{"formula": "CrSc6O12", "sg": "R-3, No. 148", "xc": "r2SCAN", "mh (∥ ab) [m_e]": 4.3, "effective mass of holes in the c direction [m_e]": 2.3}